YCu2 (space group Imma, no. 74) was studied in first-order quasi-harmonic phonons in HSE06 (with r2SCAN's k-mesh correction), where its orientationally averaged CLTE at T = 300 K calculated with HSE06 equals 16.62 10⁻⁶/K, its mean linear thermal expansion coefficient from 300 to 1000 K calculated with HSE06 equals 17.1 10⁻⁶/K, its HSE06-calculated mean Grüneisen constant at 300 K equals 1.66, its isochoric temperature derivative of pressure at 300 K from the HSE06 hybrid functional equals 3.68 MPa/K, its HSE06 bulk modulus (Reuss average) at 300 K equals 70.4 GPa and its heat capacity at constant pressure at 300 K by HSE06 equals 75.3 J/(mol K).
amorphous C:H (70 at.% C and 30 at.% H, 2.425 g/cm3) was studied in r2SCAN+rVV10 (remark: a learned potential made the glass; the glass is under strong stress), where its vibrational entropy S_vib at 300 K equals 0.473 k_B per atom and its zero-point energy per atom equals 218 meV atom⁻¹.
Within r2SCAN meta-GGA, Ba7Bi(BO3)6 (space group R-3, no. 148) is found to have a vib. entropy (50 K) of 93 J/(mol K), a vib. entropy (100 K) of 262 J/(mol K), a vib. entropy (200 K) of 544 J/(mol K), a vib. entropy (298 K) of 752 J/(mol K), a vib. entropy (600 K) of 1197 J/(mol K) and a vib. entropy (1000 K) of 1571 J/(mol K).
ZrNiAuAl (space group P63mc) was studied in r2SCAN meta-GGA, where its distance to the convex hull equals 35 meV atom⁻¹, its cohesive energy equals 4.97 eV/atom, its density of states at the Fermi level equals 0.48 per eV per atom, its Sommerfeld constant without mass enhancement equals 4.52 mJ/(mol K²), its mass per unit volume equals 9.45 g/cm³ and its energy of formation including the spin-orbit interaction equals -0.663 eV/atom.